Calculated properties

crystal	symmetry	case	theory	result
IrZnGe2	Cmcm	-	r2SCAN meta-GGA	hull distance 45 meV/atom; cohesive energy per atom 4.28 eV per atom; total density of states (TDOS) at E_F 0.31 per eV per atom; bare linear specific-heat coefficient γ_b 2.96 mJ/(mol K²); volumetric mass density 10.44 g/cm^3; energy of formation including the spin-orbit interaction -0.184 eV per atom
MgLa₂NiIn	P4/mmm	-	PBEsol+DMFT	γ_el 10.195 mJ/(mol K²)
Co2Cu2Ni	P1	-	PBEsol+DMFT	γ_el 119.80 mJ/(mol K²)
CaCu₃Ga₄	P4/mmm	-	r2SCAN meta-GGA	hull distance 75 meV/atom; cohesive energy per atom 3.38 eV per atom; total density of states (TDOS) at E_F 0.36 per eV per atom; bare linear specific-heat coefficient γ_b 6.72 mJ/(mol K²); volumetric mass density 6.29 g/cm^3
Sr₂YCu₂CrO₈	P4/mmm	-	r²SCAN+U	hull distance 64 meV/atom; total density of states (TDOS) at E_F 0.32 per eV per atom; bare linear specific-heat coefficient γ_b 10.5 mJ/(mol K²); volumetric mass density 5.83 g/cm^3
LaTh₃N₄	Cmmm	element: Th	r²SCAN, harmonic, at constant volume	r²SCAN-calculated harmonic lattice heat capacity C_v at 298 K 179.2 J/(mol K)
Hf₄RhAu	P4/mmm	-	PBEsol+DMFT	γ_el 8.082 mJ/(mol K²)
Ra₂MgRuO₆	Fm-3m	-	r2SCAN meta-GGA	hull distance 21 meV/atom; cohesive energy per atom 5.07 eV per atom; total density of states (TDOS) at E_F 0.48 per eV per atom; bare linear specific-heat coefficient γ_b 11.4 mJ/(mol K²); volumetric mass density 8.18 g/cm^3; energy of formation including the spin-orbit interaction -2.272 eV per atom